Crystal	Symmetry	Theory	Result
Ag3PtF7	Cm	r²SCAN	minimum platinum–fluorine bond distance d_min 1.94 angstrom; minimum silver–fluorine bond distance d_min 2.20 angstrom
YBi2IrO8	Cmmm	r²SCAN	minimum iridium–oxygen bond distance d_min 1.90 angstrom; minimum bismuth–oxygen bond distance d_min 2.17 angstrom; minimum yttrium–oxygen bond distance d_min 2.24 angstrom
Ti3Fe2Co	P4/mmm	r²SCAN	minimum titanium–iron bond distance d_min 2.55 angstrom; minimum titanium–cobalt bond distance d_min 2.59 angstrom
Ti2CoAg	P4/mmm	r²SCAN	minimum titanium–cobalt bond distance d_min 2.57 angstrom; shortest Ag–Ag distance 2.90 angstrom
ZrNb2As	Cmcm	r²SCAN	minimum niobium–arsenic bond distance d_min 2.62 angstrom; minimum zirconium–arsenic bond distance d_min 2.81 angstrom
BaGa2Te4	I422	r2SCAN+rVV10	minimum gallium–tellurium bond distance d_min 2.64 angstrom; minimum barium–tellurium bond distance d_min 3.58 angstrom
Y2CuAl3	P63/mmc	r²SCAN	minimum copper–aluminum bond distance d_min 2.69 angstrom; shortest Y–Y distance 3.15 angstrom
ScIrCuIn	F-43m	r²SCAN	minimum iridium–indium bond distance d_min 2.78 angstrom; minimum scandium–copper bond distance d_min 2.78 angstrom
Mg4Pd7Si6	Im-3m	r²SCAN	minimum palladium–silicon bond distance d_min 2.48 angstrom; minimum magnesium–palladium bond distance d_min 2.85 angstrom
Co3Ir5	C2/c	r²SCAN	minimum cobalt–iridium bond distance d_min 2.59 angstrom; shortest Ir–Ir distance 2.62 angstrom
Ti2In	I4/mmm	r²SCAN	shortest Ti–Ti distance 2.79 angstrom; minimum titanium–indium bond distance d_min 2.94 angstrom
CoPt	Cm	r²SCAN	minimum cobalt–platinum bond distance d_min 2.56 angstrom; shortest Co–Co distance 2.59 angstrom
CsNa3U4Mo2O20	P-1	r²SCAN	minimum molybdenum–oxygen bond distance d_min 1.71 angstrom; minimum uranium–oxygen bond distance d_min 1.81 angstrom; minimum sodium–oxygen bond distance d_min 2.32 angstrom; minimum cesium–oxygen bond distance d_min 2.95 angstrom
La2Pt3InSn4	P-4m2	r²SCAN	minimum platinum–tin bond distance d_min 2.60 angstrom; minimum indium–tin bond distance d_min 2.81 angstrom; minimum lanthanum–tin bond distance d_min 3.46 angstrom
C32H28Ag2F2N2O4	P-1	r2SCAN+rVV10	minimum carbon–hydrogen bond distance d_min 1.08 angstrom; minimum carbon–oxygen bond distance d_min 1.26 angstrom; minimum carbon–nitrogen bond distance d_min 1.27 angstrom; minimum carbon–fluorine bond distance d_min 1.35 angstrom; shortest C–C distance 1.38 angstrom; minimum silver–oxygen bond distance d_min 2.19 angstrom
barium metavanadate	P21/c	r²SCAN	minimum vanadium–oxygen bond distance d_min 1.63 angstrom; minimum barium–oxygen bond distance d_min 2.73 angstrom
NaSrBeF5	C2/c	r²SCAN	minimum beryllium–fluorine bond distance d_min 1.54 angstrom; minimum sodium–fluorine bond distance d_min 2.05 angstrom; minimum strontium–fluorine bond distance d_min 2.26 angstrom
C7H7Cl5Ru	P-1	r2SCAN+rVV10	minimum carbon–hydrogen bond distance d_min 1.08 angstrom; minimum carbon–chlorine bond distance d_min 1.77 angstrom; minimum ruthenium–carbon bond distance d_min 2.14 angstrom; minimum ruthenium–chlorine bond distance d_min 2.39 angstrom
Sc8Si3Te4Se	R-3m	r²SCAN	minimum scandium–silicon bond distance d_min 2.69 angstrom; minimum scandium–selenium bond distance d_min 2.78 angstrom; minimum scandium–tellurium bond distance d_min 2.93 angstrom
Ba3Pd2As2	Immm	r2SCAN+rVV10	minimum palladium–arsenic bond distance d_min 2.55 angstrom; minimum barium–palladium bond distance d_min 3.08 angstrom; minimum barium–arsenic bond distance d_min 3.41 angstrom
CsCoMo2O8	C2/m	r2SCAN+U	minimum molybdenum–oxygen bond distance d_min 1.73 angstrom; minimum cobalt–oxygen bond distance d_min 1.87 angstrom; minimum cesium–oxygen bond distance d_min 3.17 angstrom
calcium selenite	P21	r²SCAN	minimum selenium–oxygen bond distance d_min 1.68 angstrom; minimum calcium–oxygen bond distance d_min 2.24 angstrom
PdAgAuBi	F-43m	r²SCAN	minimum silver–gold bond distance d_min 2.93 angstrom; minimum palladium–bismuth bond distance d_min 2.93 angstrom
Y4ScAg3	Pmmm	r²SCAN	minimum yttrium–silver bond distance d_min 3.09 angstrom; minimum yttrium–scandium bond distance d_min 3.17 angstrom